orthorhombic BaPdO$_{2}$ [Cmcm] was studied in r²SCAN+rVV10, where its unit-cell volume (16 atoms) equals 276.5 Å³ and its volume per atom equals 17.28 Å³.
tetragonal Y$_{2}$PdPt$_{4}$Si$_{3}$ [P$\bar{4}$m2] was studied in DFT (r2SCAN), where its unit-cell volume equals 176.0 Å³, its number of atoms in the cell equals 10 and its volume per atom equals 17.60 Å³.
tetragonal KRbAl$_{2}$Si$_{2}$ [P4mm] was studied in DFT (LDA), where its unit-cell volume (6 atoms) equals 146.0 Å³ and its volume per atom equals 24.34 Å³.
orthorhombic antimony triselenide (Sb$_{2}$Se$_{3}$) [Fdd2] was studied in hybrid DFT (HSE06), where its unit-cell volume equals 1254 Å³, its number of formula units Z equals 8 and its volume per atom equals 31.36 Å³.